{"compound": "K3HSe2O8", "space_group": "C2/c, #15", "method": "r2SCAN+rVV10", "total spin moment [μB per formula unit]": 0.00}